Calculated properties

Q: What does PBEsol, harmonic give for tetragonal SmCo2B2 (space group No. 139)?
A: The vibrational entropy at 298 K by PBEsol is 102.0 J/(mol K), the lowest phonon among the waves that double the cell (negative if imaginary) by PBEsol is 91 cm⁻¹, the highest phonon at Γ without the LO shift by PBEsol is 613 cm⁻¹, the mean phonon frequency by PBEsol is 343 cm⁻¹, the zero-point energy by PBEsol is 63.9 meV per atom and the ratio of the lowest phonon gap's upper edge to its lower (1 if there is no gap) by PBEsol is 1.34.

Task: estimate the PBEsol, harmonic result for orthorhombic LiCe2HO3 (space group No. 71).
Answer: vibrational entropy at 298 K by PBEsol 140.0 J/(mol K), lowest phonon among the waves that double the cell (negative if imaginary) by PBEsol 79 cm⁻¹, highest phonon at Γ without the LO shift by PBEsol 1461 cm⁻¹, mean phonon frequency by PBEsol 395 cm⁻¹, zero-point energy by PBEsol 73.4 meV per atom and ratio of the lowest phonon gap's upper edge to its lower (1 if there is no gap) by PBEsol 1.14

Q: What does PBEsol, harmonic give for MnPu2N3 (space group Immm)?
A: The vibrational entropy at 298 K by PBEsol is 143.4 J/(mol K), the lowest phonon among the waves that double the cell (negative if imaginary) by PBEsol is 58 cm⁻¹, the highest phonon at Γ without the LO shift by PBEsol is 804 cm⁻¹, the mean phonon frequency by PBEsol is 298 cm⁻¹, the zero-point energy by PBEsol is 55.4 meV per atom and the ratio of the lowest phonon gap's upper edge to its lower (1 if there is no gap) by PBEsol is 1.52.

Q: What does PBEsol, harmonic give for tetragonal RaZnPF (space group No. 129)?
A: The vibrational entropy at 298 K by PBEsol is 141.2 J/(mol K), the lowest phonon among the waves that double the cell (negative if imaginary) by PBEsol is 35 cm⁻¹, the highest phonon at Γ without the LO shift by PBEsol is 309 cm⁻¹, the mean phonon frequency by PBEsol is 164 cm⁻¹, the zero-point energy by PBEsol is 30.4 meV per atom and the ratio of the lowest phonon gap's upper edge to its lower (1 if there is no gap) by PBEsol is 1.17.

Task: estimate the PBEsol, harmonic result for triclinic AgAl3S5 (space group No. 1).
Answer: vibrational entropy at 298 K by PBEsol 243.0 J/(mol K)

Task: estimate the PBEsol, harmonic result for tetragonal Cu3SbSe4 (space group No. 121).
Answer: vibrational entropy at 298 K by PBEsol 313.6 J/(mol K), lowest phonon among the waves that double the cell (negative if imaginary) by PBEsol 38 cm⁻¹, highest phonon at Γ without the LO shift by PBEsol 208 cm⁻¹, mean phonon frequency by PBEsol 138 cm⁻¹, zero-point energy by PBEsol 25.7 meV per atom and ratio of the lowest phonon gap's upper edge to its lower (1 if there is no gap) by PBEsol 1.05
In the lab, it shows a standard entropy of 358 J/(mol K) (298 K, EMF).

Task: estimate the PBEsol, harmonic result for orthorhombic HoAu3 (space group No. 59).
Answer: vibrational entropy at 298 K by PBEsol 192.4 J/(mol K), lowest phonon among the waves that double the cell (negative if imaginary) by PBEsol 33 cm⁻¹, highest phonon at Γ without the LO shift by PBEsol 141 cm⁻¹, mean phonon frequency by PBEsol 88 cm⁻¹, zero-point energy by PBEsol 16.4 meV per atom and ratio of the lowest phonon gap's upper edge to its lower (1 if there is no gap) by PBEsol 1

Q: What does PBEsol, harmonic give for hexagonal HfAuAl (space group No. 186)?
A: The vibrational entropy at 298 K by PBEsol is 106.2 J/(mol K), the lowest phonon among the waves that double the cell (negative if imaginary) by PBEsol is 60 cm⁻¹, the highest phonon at Γ without the LO shift by PBEsol is 317 cm⁻¹, the mean phonon frequency by PBEsol is 167 cm⁻¹, the zero-point energy by PBEsol is 31.1 meV per atom and the ratio of the lowest phonon gap's upper edge to its lower (1 if there is no gap) by PBEsol is 1.64.

Q: What does PBEsol, harmonic give for cubic Cs2AgYCl6 (space group No. 225)?
A: The vibrational entropy at 298 K by PBEsol is 487 J/(mol K), the lowest phonon among the waves that double the cell (negative if imaginary) by PBEsol is 15 cm⁻¹, the highest phonon at Γ without the LO shift by PBEsol is 295 cm⁻¹, the mean phonon frequency by PBEsol is 107 cm⁻¹, the zero-point energy by PBEsol is 19.9 meV per atom and the ratio of the lowest phonon gap's upper edge to its lower (1 if there is no gap) by PBEsol is 1.5.